{"compound": "rhombohedral MgTi3O6", "space_group": "#146", "method": "r²SCAN", "total magnetic moment [μB per formula unit]": 2.0}
{"compound": "trigonal RhPtSb2", "space_group": "#164", "method": "BEEF-vdW", "total magnetic moment [μB/formula unit]": 0.00}
{"compound": "tetragonal iron(III) antimonate (FeSbO4)", "space_group": "#109", "method": "GGA-PBE", "remark": "other calculations of this phase find no net moment", "magnetic moment [μB/formula unit]": 2.99}
{"compound": "rhombohedral NiMnO3", "space_group": "#161", "method": "r²SCAN+U", "net magnetic moment [μB per formula unit]": 1.0}
{"compound": "Pb2FeWO6", "space_group": "Fm-3m", "method": "v2-sregTM", "magnetic moment per formula unit [μB]": 4.00}
{"compound": "monoclinic Ti3VO8", "space_group": "#8", "method": "r²SCAN", "remark": "another spin order may be lower", "total magnetic moment [μB per formula unit]": 1.00}
{"compound": "ScHf", "space_group": "P-6m2", "method": "GGA-PBEsol", "net magnetic moment [μB per formula unit]": 0.00}
{"compound": "cubic PrPt2", "space_group": "#227", "method": "r²SCAN", "remark": "4f moments left out", "net moment [μB/formula unit]": 0.00}
{"compound": "orthorhombic indium oxide chloride (InOCl)", "space_group": "#59", "method": "rev-vdW-DF2", "net magnetic moment [μB per formula unit]": 0.00}
{"compound": "tetragonal CuZn2AlSe4", "space_group": "#82", "method": "r²SCAN+rVV10", "magnetic moment per formula unit [μB]": 0.00}
{"compound": "Y2Fe3Al", "space_group": "P63/mmc", "method": "PBEsol+SOC", "remark": "other calculations of this phase find no net moment", "magnetic moment [μB/formula unit]": 4.60}
{"compound": "tetragonal VCrMn2", "space_group": "#123", "method": "r²SCAN", "net magnetic moment [μB per formula unit]": 1.0}